Simulation summary

compound; space group; functional; result
AgCu₄NiSn₂ intermetallic; No. 160; PET-OMat-S (machine-learned potential); unit cell volume (hexagonal axes, 24 atoms) 361.3 Å³
HgZnSe2; P2; GGA-PBE; "volume of the unit cell 292.2 Å³; number of formula units Z 3"
lanthanum manganese iron germanide La₂Mn₂FeGe₅; No. 99; r²SCAN; "unit cell volume (Z = 1) 198.5 Å³; volume per atom 19.85 Å³"
Li8CoO5F; P1; r2SCAN+U; "cell volume V 281.4 Å³; number of formula units Z 2"
ZrRh intermetallic; No. 62; r²SCAN; cell volume V (8 atoms) 144.7 Å³
In2NP; R3m; r²SCAN; "unit-cell volume (hexagonal axes) 487.9 Å³; number of atoms in the cell 24; volume per atom 20.33 Å³"
K2PbCuBr6; Fm-3m; GGA-PBEsol; volume of the unit cell (Z = 4) 1258 Å³
Rh₂FeIn intermetallic; No. 225; r²SCAN; volume of the unit cell (Z = 4) 239.0 Å³
hafnium gold sulfide HfAu₃S₄; No. 215; vdW-DF2; unit cell volume (8 atoms) 246.1 Å³
Li2CrH4; Pbam; r²SCAN; unit-cell volume (Z = 2) 112.1 Å³
vuorelainenite (MnV₂O₄); -; revPBE; "unit-cell volume 624.4 Å³; number of formula units Z 8"
WO₂F₂ (tungsten difluoride dioxide); No. 63; rev-vdW-DF2; "cell volume V 259.1 Å³; number of atoms in the cell 20; volume per atom 12.96 Å³"
indium copper gallium oxide InCuGa₂O₄; No. 187; LDA; "conventional cell volume (8 atoms) 91.16 Å³; volume per atom 11.40 Å³"
gadolinium rhodium silicide GdRh₂Si₂; No. 139; r2SCAN+rVV10; "volume of the unit cell (Z = 2) 162.9 Å³; volume per atom 16.29 Å³"
silver niobium selenide AgNb₃Se₆; No. 36; r²SCAN; "unit cell volume (40 atoms) 950.0 Å³; volume per atom 23.75 Å³"
Cs₂Zn₂SbP; No. 187; r²SCAN; "cell volume 196.2 Å³; number of formula units Z 1"
2H beta-gallium selenide; -; PBE+D3(BJ); "unit cell volume 196.2 Å³; number of atoms in the cell 8"
Ba₆ZnHg₂In₃ intermetallic; No. 71; r²SCAN; "unit-cell volume 895.6 Å³; number of formula units Z 2; volume per atom 37.32 Å³"
Al₃BP₄; No. 215; GGA-PBEsol; "cell volume 144.0 Å³; number of atoms in the cell 8"
TaCuAl; Imma; r²SCAN; cell volume (12 atoms) 171.8 Å³
indium gallium aluminum nitride In₂Ga₂Al₃N₇; No. 8; PET-OMAD-S (machine-learned potential); "cell volume V 336.5 Å³; number of atoms in the cell 28"
MgZnZr₂Rh₂ intermetallic; No. 74; r²SCAN; "conventional cell volume 409.2 Å³; number of atoms in the cell 24"
SrLaFeTiSiN₃; No. 129; GGA-PBEsol; "unit cell volume 232.5 Å³; number of formula units Z 2; volume per atom 14.53 Å³"
LaBr₂F; No. 194; r²SCAN; "unit-cell volume (8 atoms) 224.7 Å³; volume per atom 28.09 Å³"